Crystal & Symmetry & Case & expt. & Theory & Computed bandgap energy [eV] \\
\hline
SrCl2·2H2O & C2/c & - & - & DFT-HSE06 & 6.69 \\
scheelite HfGeO4 & - & - & - & r2SCAN+rVV10 & 5.02 \\
AlScN2 & P3m1 & - & - & DFT-HSE06 & 4.12 \\
rocksalt HgSe & Fm-3m & at a pressure of 6 GPa & HgSe (F-43m) at ambient pressure: band gap = 0.0 eV (zero-gap material) & DFT-HSE06 & 0.00 \\
UK2Te2Se & C2/m & - & - & r2SCAN+rVV10 & 0.00 \\
RhY6As2 & P-62m & - & - & r2SCAN+rVV10 & 0.00 \\
MgCu2SiTe4 & I-42m & - & - & DFT-HSE06 & 1.63 \\
Ni2SrBa3O8 & Amm2 & - & - & DFT-HSE06 & 0.00 \\